Calculated properties

At the MACE-MPA-0 (machine-learned potential) level, Cu$_2$SiSe$_3$ [Cmc2$_1$, orthorhombic] shows a unit cell volume of 511.6 Å³ and a number of atoms in the cell of 24.

According to DFT (r2SCAN), LaRhGe2Si [I4mm] has a unit cell volume of 192.0 Å³ and a number of atoms in the cell of 10.

At the r2SCAN+U level, IrFe$_2$MnO$_6$ [R-3, rhombohedral] shows a unit cell volume (hexagonal axes) of 635.4 Å³ and a number of formula units Z of 6.

According to DFT (r2SCAN), Ag$_2$BeGeO$_4$ [I-4, tetragonal] has a volume of the conventional unit cell of 188.3 Å³ and a number of atoms in the cell of 16.

According to HSE06+D3, iodine(I) fluoride (IF) [Cmcm, orthorhombic] has a cell volume of 257.7 Å³ and a number of atoms in the cell of 8.

According to SevenNet-0 (machine-learned potential), AuSbTe$_2$ [P3m1, trigonal] has a conventional cell volume (4 atoms) of 146.0 Å³.

At the rigid-ion Morse (force field) level, orthorhombic perovskite scandium orthoaluminate shows a cell volume (20 atoms) of 189.9 Å³ and a volume per atom of 9.494 Å³.

At the rVV10 level, Ti3Sn2S5Se5 [P3m1] shows a cell volume of 343.1 Å³ and a number of formula units Z of 1.

According to DFT-PBEsol, PbBaSO$_6$ [F-43m, cubic] has a unit cell volume of 557.0 Å³, a number of atoms in the cell of 36 and a volume per atom of 15.47 Å³.

According to HISS, Ni3CuAl2 [P3m1] has a cell volume of 71.25 Å³ and a number of formula units Z of 1.

At the hybrid DFT (HSE06) level, TiFe$_3$Bi$_3$CaO$_{12}$ [R3, rhombohedral] shows a unit cell volume (hexagonal axes, Z = 3) of 739.3 Å³.

According to DFT-PBEsol, alpha-quartz GeO2 [P3121] has a cell volume of 122.8 Å³ and a number of formula units Z of 3.

At the DFT (r2SCAN) level, Ga$_4$NSb$_2$As [I-42m, tetragonal] shows a cell volume (16 atoms) of 352.2 Å³ and a volume per atom of 22.01 Å³.

At the DFT-PBEsol level, Ti2IrCo2NiAl2 [P-4m2] shows a unit cell volume of 101.1 Å³, a number of formula units Z of 1 and a volume per atom of 12.64 Å³.

At the DFT (r2SCAN) level, Fe12GaSi3 [R-3m] shows a cell volume (hexagonal axes) of 546.2 Å³ and a number of formula units Z of 3.

According to optB88-vdW, WHfSe$_2$Te$_2$ [P-6m2, hexagonal] has a unit cell volume (Z = 1) of 152.2 Å³.

At the DFT-PBEsol level, BiHg$_3$I$_3$ [Pm, monoclinic] shows a unit-cell volume (7 atoms) of 271.5 Å³.

According to r2SCAN+rVV10, K2Ra2V3F12 [P3m1] has a unit cell volume (Z = 1) of 280.2 Å³.

According to DFT-PBEsol, Ga$_3$N$_2$P [R3, rhombohedral] has a unit cell volume (hexagonal axes, 36 atoms) of 503.6 Å³.

At the PW91 level, MoWO$_6$ [P4mm, tetragonal] shows a cell volume V (8 atoms) of 115.6 Å³.

At the DFT (r2SCAN) level, MgBi [R-3m] shows a conventional cell volume (hexagonal axes) of 1747 Å³ and a number of atoms in the cell of 60.

At the r2SCAN+rVV10 level, MgHg2Se2S [Cmc21] shows a unit cell volume of 640.8 Å³, a number of formula units Z of 4 and a volume per atom of 26.70 Å³.

According to DFT-PBE, aluminum oxide chloride (AlOCl) [Pmmn, orthorhombic] has a conventional cell volume (6 atoms) of 103.4 Å³ and a volume per atom of 17.23 Å³.

At the PET-MAD-S 1.6 (machine-learned potential) level, stishovite (SiO2) [P42/mnm] shows a conventional cell volume (Z = 2) of 46.75 Å³.